First-principles data

Task: estimate the r2SCAN+rVV10 result for K₂PuS₆U₂ in C2/m.
Answer: energy above hull 28 meV/atom, cohesive energy 5.13 eV/atom and density 5.15 g/cm³

Q: What does r2SCAN give for Cs2CdSn in Cmcm?
A: The energy above hull is 0.0 meV/atom, the cohesive energy is 1.72 eV/atom, the density is 4.41 g/cm³ and the formation energy with spin-orbit coupling is -0.303 eV/atom.

Task: estimate the r2SCAN result for Cu₃STe₃V in R3m.
Answer: energy above hull 3 meV/atom, cohesive energy 3.67 eV/atom, density 5.65 g/cm³ and formation energy with spin-orbit coupling -0.399 eV/atom

Task: estimate the r2SCAN+U+rVV10 result for Br₃RbTi in P1̄.
Answer: energy above hull 0.0 meV/atom and density 4.02 g/cm³

Task: estimate the r2SCAN+rVV10 result for H₂ISm in R3̄m (remark: 4f levels left out).
Answer: energy above hull 0.0 meV/atom, density 6.21 g/cm³ and formation energy with spin-orbit coupling -1.071 eV/atom

Q: What does r2SCAN give for Bi₁₄O₂₄W in P1?
A: The energy above hull is 5 meV/atom, the cohesive energy is 4.18 eV/atom, the density is 8.70 g/cm³ and the formation energy with spin-orbit coupling is -1.248 eV/atom.

Experimentally, NaFeO2 (phase not stated) has a density of 4.05 g/cm³.
Task: estimate the r2SCAN+U result for α-NaFeO2 in R-3m.
Answer: energy above hull 0.0 meV/atom and density 4.33 g/cm³

Task: estimate the r2SCAN+rVV10 result for Sr6As3P in P21/c.
Answer: energy above hull 50 meV/atom, cohesive energy 3.72 eV/atom and density 3.79 g/cm³

Q: What does r2SCAN+U give for Cl₆PuRb in P3̄1c?
A: The energy above hull is 60 meV/atom and the density is 3.31 g/cm³.

Q: What does r2SCAN+rVV10 give for HI₆Pa in C2/m?
A: The energy above hull is 17 meV/atom, the cohesive energy is 3.00 eV/atom, the density is 5.16 g/cm³ and the formation energy with spin-orbit coupling is -0.763 eV/atom.

Q: What does r2SCAN+rVV10 give for Ba₄GeI₄ in C2/m?
A: The energy above hull is 18 meV/atom, the cohesive energy is 3.73 eV/atom, the density is 4.46 g/cm³ and the formation energy with spin-orbit coupling is -1.630 eV/atom.

Task: estimate the r2SCAN+rVV10 result for P₂RbS₆Sb in P2₁.
Answer: energy above hull 0.0 meV/atom, cohesive energy 3.51 eV/atom, density 3.02 g/cm³ and formation energy with spin-orbit coupling -0.588 eV/atom